Simulation summary

Within DFT (PBEsol), anatase-type zirconia is found to have a cell volume V of 171.2 Å³ and a number of formula units Z of 4.
Within DFT (PBEsol), RaPdSi (space group P2₁3, #198) is found to have a cell volume V of 303.6 Å³ and a number of formula units Z of 4.
Ga₃S₄ (space group Pnnm, #58) was studied in r2SCAN meta-GGA, where its cell volume V equals 625.2 Å³ and its number of atoms in the cell equals 28.
RhCo₃ (space group P6̄m2, #187) was studied in CHGNet 0.3.0 (machine-learned potential), where its cell volume V equals 47.83 Å³ and its number of atoms in the cell equals 4.